crystal  symmetry  method  remark  Pugh's ductility index (B/G)  P-wave velocity V_P [km s⁻¹]  transverse acoustic velocity [km s⁻¹]  mean sound velocity v_m [km s⁻¹]  T_D [K]  κ_ph,min [W/m-K]
Mg8PtSn2  Immm  r²SCAN  metallic, and in good metals electrons carry most of the heat  2.18  4.27  2.28  2.54  273  0.64
Y3In3TiS8  R-3m  r²SCAN+rVV10  -  1.42  4.42  2.66  2.95  300  0.63
C8H4F6N4Zn  P64  r²SCAN+rVV10  -  4.26  3.46  1.46  1.66  218  0.70
3R-MoSe2  R3m  r²SCAN+rVV10  -  1.47  3.74  2.23  2.47  268  0.61